Computed values

Within r2SCAN+rVV10, amorphous Ga26Ge25Se49 (remark: a learned potential made the glass; this method failed its lab check; its conductivities tend to be low) is found to have a Allen-Feldman thermal conductivity (100 K) of 0.207 W/(m K), a Allen-Feldman thermal conductivity (150 K) of 0.227 W/(m K), a Allen-Feldman thermal conductivity (200 K) of 0.235 W/(m K), a Allen-Feldman thermal conductivity (250 K) of 0.240 W/(m K), a Allen-Feldman thermal conductivity (400 K) of 0.245 W/(m K) and a Allen-Feldman thermal conductivity (500 K) of 0.246 W/(m K).
non-crystalline La0.43Al0.37Hf0.2Ox was studied in r2SCAN+rVV10 (remark: a learned potential made the glass; this method failed its lab check; its conductivities tend to be low), where its Allen-Feldman thermal conductivity (100 K) equals 0.381 W/(m K), its Allen-Feldman thermal conductivity (150 K) equals 0.522 W/(m K), its Allen-Feldman thermal conductivity (200 K) equals 0.623 W/(m K), its Allen-Feldman thermal conductivity (250 K) equals 0.695 W/(m K), its Allen-Feldman thermal conductivity (400 K) equals 0.809 W/(m K) and its Allen-Feldman thermal conductivity (500 K) equals 0.844 W/(m K).
non-crystalline Al0.61La0.27Nb0.12Ox was studied in r2SCAN+rVV10 (remark: a learned potential made the glass; this method failed its lab check; its conductivities tend to be low), where its Allen-Feldman thermal conductivity (100 K) equals 0.410 W/(m K), its Allen-Feldman thermal conductivity (150 K) equals 0.599 W/(m K), its Allen-Feldman thermal conductivity (200 K) equals 0.741 W/(m K), its Allen-Feldman thermal conductivity (250 K) equals 0.845 W/(m K), its Allen-Feldman thermal conductivity (400 K) equals 1.02 W/(m K) and its Allen-Feldman thermal conductivity (500 K) equals 1.07 W/(m K).
amorphous Si95Zr5 oxynitride with 23% N was studied in r2SCAN+rVV10 (remark: a learned potential made the glass; this method failed its lab check; its conductivities tend to be low), where its Allen-Feldman thermal conductivity (600 K) equals 1.20 W/(m K).
Within r2SCAN+rVV10, non-crystalline aluminum lanthanum oxide (La/(Al+La) = 0.2) (remark: a learned potential made the glass; this method failed its lab check; its conductivities tend to be low) is found to have a Allen-Feldman thermal conductivity (100 K) of 0.427 W/(m K), a Allen-Feldman thermal conductivity (150 K) of 0.649 W/(m K), a Allen-Feldman thermal conductivity (200 K) of 0.818 W/(m K), a Allen-Feldman thermal conductivity (250 K) of 0.941 W/(m K), a Allen-Feldman thermal conductivity (400 K) of 1.15 W/(m K) and a Allen-Feldman thermal conductivity (500 K) of 1.22 W/(m K).
Within r2SCAN+rVV10, non-crystalline silicon-boron-carbon (5 at.% Si, 28 at.% B and 67 at.% C, 2.778 g/cc) (remark: a learned potential made the glass; this method failed its lab check; its conductivities tend to be low) is found to have a Allen-Feldman thermal conductivity (600 K) of 2.55 W/(m K).
Within r2SCAN+rVV10, amorphous C65B18N17 at 2.546 g/cm³ (remark: a learned potential made the glass; this method failed its lab check; its conductivities tend to be low) is found to have a Allen-Feldman thermal conductivity (100 K) of 0.464 W/(m K), a Allen-Feldman thermal conductivity (150 K) of 0.847 W/(m K), a Allen-Feldman thermal conductivity (200 K) of 1.23 W/(m K), a Allen-Feldman thermal conductivity (250 K) of 1.59 W/(m K), a Allen-Feldman thermal conductivity (400 K) of 2.36 W/(m K) and a Allen-Feldman thermal conductivity (500 K) of 2.67 W/(m K).
non-crystalline Hf0.76Al0.12Zr0.12Ox was studied in r2SCAN+rVV10 (remark: a learned potential made the glass; this method failed its lab check; its conductivities tend to be low), where its Allen-Feldman thermal conductivity (100 K) equals 0.412 W/(m K), its Allen-Feldman thermal conductivity (150 K) equals 0.582 W/(m K), its Allen-Feldman thermal conductivity (200 K) equals 0.713 W/(m K), its Allen-Feldman thermal conductivity (250 K) equals 0.809 W/(m K), its Allen-Feldman thermal conductivity (400 K) equals 0.966 W/(m K) and its Allen-Feldman thermal conductivity (500 K) equals 1.02 W/(m K).